With DFT (r2SCAN), we obtain for the CuCdGaS₃ (1 1 0) surface [C222₁] a surface energy γ of 0.51 J m-2.
With DFT (r2SCAN), we obtain for MnNi₅P [P4/mmm] a bulk modulus B of 193 GPa.
Calculations on GdIrAl₂ [Cmcm] with DFT (r2SCAN) yield a theoretical density of 8.69 g/cm³, a decomposition energy (negative if stable) of 22 meV per atom, an E_coh of 5.47 eV per atom and a DOS at the Fermi level of 0.44 per eV per atom.
With DFT (r2SCAN), we obtain for Y4Ga2C [I4/mmm] an unscreened plasma frequency of 0.70 eV, an RMS Fermi velocity of 2.66 ×10⁵ m/s, a ρ_0λ product of 311 ×10⁻¹⁶ Ω m², a minimum plasma energy ħω_p of 0.53 eV, a highest plasma frequency ω_p in any direction of 0.96 eV and a ρλ along the most favorable axis of 171 ×10⁻¹⁶ Ω m².
With EAM (force field), we obtain for Ti₂AuNiAl₂ [P6̄m2] a lowest optical phonon frequency at Γ (imaginary shown as negative) of -34.95 cm^-1.
Calculations on Ti3Ir2Zn3 [P-62m] with DFT (r2SCAN) yield a ρλ along the worst axis of 18.2 ×10⁻¹⁶ Ω m².
With r2SCAN+rVV10, we obtain for GeSi₁₃C₁₄ [P3] a theoretical density of 3.45 g/cm³, a decomposition energy (negative if stable) of 30 meV per atom and an E_coh of 6.51 eV per atom.
With DFT (r2SCAN), we obtain for La₅Co₆ [Cmmm] a cell volume per atom of 23.3 Å³/atom.
Calculations on PdTiS₂ [P1̄] with r2SCAN+rVV10 yield a formation energy of -1.12 eV per atom.
Calculations on MoCrNiRh [Pmmm] with r2SCAN + spin-orbit coupling yield a m_L(Ni) with spins along the a direction of 0.024 Bohr magnetons and a m_L(Rh) with spins along the a direction of 0.002 Bohr magnetons.
With DFT (r2SCAN), we obtain for W₂CoRh [P4/mmm] an average Bader volume per W atom of 14.4 Å^3, an average Bader volume per Co atom of 11.8 Å^3 and an average Bader volume per Rh atom of 15.2 Å^3.
Calculations on ZrAuZn₂ [Cmcm] with Ziman's formula (on r2SCAN's electron-phonon coupling, with PBEsol's spin-orbit correction) yield a temperature coefficient of the phonon-limited resistivity at 300 K (r2SCAN, with any spin-orbit correction) of 0.350 % per K.